First-principles data

When tetragonal PdIrLi2N (space group P4/mmm) is calculated with r2SCAN, the main component Vzz of the EFG tensor at Li is 0.15 ×10²¹ V/m², the unsigned quadrupole coupling constant (QCC) of Li is 0.141 MHz, the frequency of the uppermost Li NQR line is 0.071 MHz, the main component Vzz of the EFG tensor at N is -4.22 ×10²¹ V/m² and the quadrupole asymmetry parameter for nitrogen is 0.00.
We ran r2SCAN+rVV10 on orthorhombic GePH (space group Cmc21) and found that its E_hull is 72 meV/atom, its E_coh is 3.26 eV atom⁻¹ and its ρ is 3.36 g cm⁻³.
We ran r2SCAN on Sr2SF2 (space group P-3m1) and found that its net magnetic moment μ is 0.00 μB/atom.
When monoclinic NbHf2O6 (space group P21/c) is calculated with r2SCAN, the formation energy from the elements is -3.43 eV atom⁻¹.
When holes in KCa(CO3)F (space group P-6m2) is calculated with HSE06+SOC, the largest ratio of power factor to scattering time at 300 K is 13 ×10¹⁰ W/(m K² s), the largest ratio of power factor to scattering time at 600 K is 24 ×10¹⁰ W/(m K² s) and the largest ratio of power factor to scattering time at 900 K is 32 ×10¹⁰ W/(m K² s).
We ran r2SCAN+rVV10 on rhombohedral Bi6AuRh (space group R-3) and found that its formation energy from the elements is -0.01 eV atom⁻¹.
We ran r2SCAN on hexagonal HgSrOSe (space group P63mc) and found that its main component Vzz of the EFG tensor at Sr is 11.0 ×10²¹ V/m², its quadrupole asymmetry parameter for strontium is 0.00, its unsigned quadrupole coupling constant (QCC) of Sr is 81.4 MHz, its frequency of the uppermost Sr NQR line is 13.6 MHz, its main component Vzz of the EFG tensor at O is 10.2 ×10²¹ V/m² and its quadrupole asymmetry parameter for oxygen is 0.00.
When stannite-type ZnCu2SiTe4 is calculated with Boltzmann equation in r2SCAN, the relative coherence contribution to the lattice thermal conductivity at 300 K (BTE, r2SCAN) is 1.00 %, the highest-to-lowest directional ratio of lattice thermal conductivity κl at 300 K obtained by solving the BTE with r2SCAN force constants is 1.26, the minimum over directions of the lattice thermal conductivity κl at 300 K from r2SCAN Boltzmann transport is 7.30 W/(m K), the mean phonon Γ/ω at 300 K (r2SCAN BTE) is 1.00 % and the orientationally averaged κ_lat at 300 K from r2SCAN is 8.6 W/(m K).